Simulation summary

FeIr4 [I4/m]; r²SCAN; shear modulus 177 GPa; Young's modulus 449 GPa
BCo [Pnma]; r²SCAN with spin–orbit coupling (remark: The undoped crystal's own electrons and holes change the coefficient by 10 μV/K or more up to 10²¹ per cm³ at 300 K, up to 10²¹ at 600 K and up to 10²¹ at 900 K, and the second set's often at heavier doping and lower temperature too. Those values, of which some even have their sign reversed, hang on the overlap, and on giving electrons and holes the same relaxation time. r2SCAN can close a real gap. HSE06 gives these bands a gap of 0.11 eV); undoped conductivity over relaxation time (c, 300 K) 11 ×10¹⁸ per Ω m s; undoped conductivity over relaxation time (c, 600 K) 21 ×10¹⁸ per Ω m s; undoped conductivity over relaxation time (c, 900 K) 34 ×10¹⁸ per Ω m s